Computed values

IrInGa in P-62m / DFT-r2SCAN / unit cell volume 155.0 Å³ / number of atoms in the cell 9
CsCl-type CoSi in Pm-3m, #221 / PET-OMat-S (machine-learned potential) / unit cell volume 21.60 Å³ / number of atoms in the cell 2 / volume per atom 10.80 Å³
Ga₄N₃P in Cm, #8 / DFT-HSE06 / conventional cell volume (16 atoms) 214.2 Å³
AlGa₃S₂Se₄ in Cm, #8 / MACE-MPA-0 (machine-learned potential) / cell volume 571.7 Å³ / number of formula units Z 2 / volume per atom 28.58 Å³